DFT results

At the r²SCAN+rVV10 level, Mo₂CoAs₃ [Immm, orthorhombic] shows a unit cell volume (Z = 2) of 178.1 Å³.
At the r2SCAN level, NbO₂F [Cmmm, orthorhombic] shows a unit cell volume of 269.0 Å³ and a number of atoms in the cell of 16.
According to r²SCAN+D4, HgTe [Pnma, orthorhombic] has a unit-cell volume (8 atoms) of 270.3 Å³.
At the r2SCAN level, Pb3CdSSe3 [P4mm] shows a cell volume V (Z = 1) of 219.0 Å³.
At the PBE level, zincblende MgS shows a volume of the unit cell of 184.9 Å³ and a number of formula units Z of 4.
According to r²SCAN+U, CsCrTiV₂O₈ [Cm, monoclinic] has a unit cell volume (26 atoms) of 306.3 Å³.
According to vdW-DF-C09, LaWN₂ [P4/mmm, tetragonal] has a cell volume (4 atoms) of 56.57 Å³.
According to r2SCAN, CoPt₂Al₂ [I4/mmm, tetragonal] has a volume of the unit cell of 134.1 Å³ and a number of formula units Z of 2.
At the PBE level, Hf₂CSi [R3̄m, rhombohedral] shows a conventional cell volume (hexagonal axes, Z = 3) of 187.5 Å³.
According to r2SCAN, ScNb2O6 [P42/mnm] has a unit cell volume of 214.0 Å³ and a number of atoms in the cell of 18.
According to r2SCAN, Ag₈AuZn₂ [C2/m, monoclinic] has a cell volume (Z = 2) of 367.8 Å³ and a volume per atom of 16.72 Å³.
According to r2SCAN, LuOs₃B₂ [P6/mmm, hexagonal] has a unit-cell volume (6 atoms) of 78.62 Å³.